formula	space group	theory	result
SrCuCrS<sub>3</sub>	#63	r2SCAN	√⟨u²⟩ per Cartesian component for Sr at 298 K 0.100 Å; √⟨u²⟩ per Cartesian component for Cu at 298 K 0.102 Å; √⟨u²⟩ per Cartesian component for Cr at 298 K 0.080 Å; √⟨u²⟩ per Cartesian component for S at 298 K 0.085 Å
Al<sub>2</sub>(SeO<sub>4</sub>)<sub>3</sub> (aluminum selenate)	#148	r2SCAN	√⟨u²⟩ per Cartesian component for Al at 298 K 0.073 Å; √⟨u²⟩ per Cartesian component for Se at 298 K 0.069 Å; √⟨u²⟩ per Cartesian component for O at 298 K 0.104 Å